DFT results

Ca5MgAg4 in P4/mmm / r²SCAN / reflectance (450 nm): 58 % / reflectance (550 nm): 59 % / reflectance (633 nm): 68 % / reflectance (650 nm): 68 %
Mg5Rh6Zn in Immm / r²SCAN / reflectance (450 nm): 50 % / reflectance (550 nm): 50 % / reflectance (633 nm): 54 % / reflectance (650 nm): 56 %
SrAu₅Si₂ in Immm, #71 / r²SCAN / reflectance (450 nm): 44 % / reflectance (550 nm): 57 % / reflectance (633 nm): 61 % / reflectance (650 nm): 61 %
stannite Cu2HgSnSe4 in I-42m / r²SCAN / reflectance (450 nm): 25 % / reflectance (550 nm): 28 % / reflectance (633 nm): 29 % / reflectance (650 nm): 29 %
YSc₃Rh₄ in R3̄m, #166 / r²SCAN / reflectance (450 nm): 29 % / reflectance (550 nm): 45 % / reflectance (633 nm): 56 % / reflectance (650 nm): 56 %
MoPt₅Zn₄ in P4/mmm, #123 / r²SCAN / reflectance (450 nm): 53 % / reflectance (550 nm): 62 % / reflectance (633 nm): 67 % / reflectance (650 nm): 67 %
Sr₆AgZn₅ in Cmmm, #65 / r²SCAN / reflectance (450 nm): 53 % / reflectance (550 nm): 56 % / reflectance (633 nm): 54 % / reflectance (650 nm): 55 %
Zr₅MoZn₄ in P4/mmm, #123 / r²SCAN / reflectance (450 nm): 52 % / reflectance (550 nm): 51 % / reflectance (633 nm): 51 % / reflectance (650 nm): 51 %
Zr₂CoIr₃Si₄ in P4̄m2, #115 / r²SCAN / reflectance (450 nm): 51 % / reflectance (550 nm): 50 % / reflectance (633 nm): 55 % / reflectance (650 nm): 56 %
Sc₂Ni₂Cu in C2/c, #15 / r²SCAN / reflectance (450 nm): 55 % / reflectance (550 nm): 54 % / reflectance (633 nm): 56 % / reflectance (650 nm): 56 %
Nb₆CS₂ in P2₁/c, #14 / r²SCAN / reflectance (450 nm): 54 % / reflectance (550 nm): 56 % / reflectance (633 nm): 58 % / reflectance (650 nm): 59 %
BaLaMg₂ in P4/mmm, #123 / r²SCAN / reflectance (450 nm): 48 % / reflectance (550 nm): 59 % / reflectance (633 nm): 54 % / reflectance (650 nm): 54 %
CaRhB4 in Cmmm / r²SCAN / reflectance (450 nm): 42 % / reflectance (550 nm): 43 % / reflectance (633 nm): 43 % / reflectance (650 nm): 43 %
Hf6Pd7Al16 in Fm-3m / r²SCAN / reflectance (450 nm): 56 % / reflectance (550 nm): 54 % / reflectance (633 nm): 50 % / reflectance (650 nm): 49 %
Y₅Ge₃C in P6₃/mcm, #193 / r²SCAN / reflectance (450 nm): 41 % / reflectance (550 nm): 45 % / reflectance (633 nm): 41 % / reflectance (650 nm): 40 %
TaMoGa in I4mm, #107 / r²SCAN / reflectance (450 nm): 52 % / reflectance (550 nm): 52 % / reflectance (633 nm): 54 % / reflectance (650 nm): 54 %
Mg2Ni3Si5 in Cmc21 / r²SCAN / reflectance (450 nm): 54 % / reflectance (550 nm): 51 % / reflectance (633 nm): 52 % / reflectance (650 nm): 52 %
Y₃Pd₃Zn₈ in Immm, #71 / r²SCAN / reflectance (450 nm): 59 % / reflectance (550 nm): 63 % / reflectance (633 nm): 66 % / reflectance (650 nm): 67 %
Zr₃RuRh₂ in P4/mmm, #123 / r²SCAN / reflectance (450 nm): 41 % / reflectance (550 nm): 41 % / reflectance (633 nm): 50 % / reflectance (650 nm): 51 %
Zr₅Nb in Cmmm, #65 / r²SCAN / reflectance (450 nm): 53 % / reflectance (550 nm): 50 % / reflectance (633 nm): 55 % / reflectance (650 nm): 57 %
La2PdSn2 in C2/m / r²SCAN / reflectance (450 nm): 43 % / reflectance (550 nm): 45 % / reflectance (633 nm): 46 % / reflectance (650 nm): 47 %
ScRhAu2 in I4/mmm / r²SCAN / reflectance (450 nm): 50 % / reflectance (550 nm): 53 % / reflectance (633 nm): 50 % / reflectance (650 nm): 50 %
Hf₂NiPt in Amm2, #38 / r²SCAN / reflectance (450 nm): 51 % / reflectance (550 nm): 50 % / reflectance (633 nm): 55 % / reflectance (650 nm): 56 %
Pd2Pt3Zn in Fddd / r²SCAN / reflectance (450 nm): 64 % / reflectance (550 nm): 68 % / reflectance (633 nm): 71 % / reflectance (650 nm): 72 %
SrAg2In5 in Immm / r²SCAN / reflectance (450 nm): 68 % / reflectance (550 nm): 75 % / reflectance (633 nm): 75 % / reflectance (650 nm): 76 %
CaZrNi₂ in P4/mmm, #123 / r²SCAN / reflectance (450 nm): 42 % / reflectance (550 nm): 54 % / reflectance (633 nm): 55 % / reflectance (650 nm): 55 %
Ti₉In₂Ga in P4/mmm, #123 / r²SCAN / reflectance (450 nm): 50 % / reflectance (550 nm): 57 % / reflectance (633 nm): 63 % / reflectance (650 nm): 63 %
Zr₂Si in I4/mmm, #139 / r²SCAN / reflectance (450 nm): 49 % / reflectance (550 nm): 55 % / reflectance (633 nm): 56 % / reflectance (650 nm): 56 %
Sc₄Ni₂PtCu in R3̄m, #166 / r²SCAN / reflectance (450 nm): 32 % / reflectance (550 nm): 38 % / reflectance (633 nm): 45 % / reflectance (650 nm): 49 %
NiRhAl2 in Pmma / r²SCAN / reflectance (450 nm): 39 % / reflectance (550 nm): 45 % / reflectance (633 nm): 54 % / reflectance (650 nm): 56 %
Sc4MoRu5 in P4/mmm / r²SCAN / reflectance (450 nm): 51 % / reflectance (550 nm): 50 % / reflectance (633 nm): 55 % / reflectance (650 nm): 55 %
Zr2Co3Zn in R-3m / r²SCAN / reflectance (450 nm): 56 % / reflectance (550 nm): 57 % / reflectance (633 nm): 59 % / reflectance (650 nm): 59 %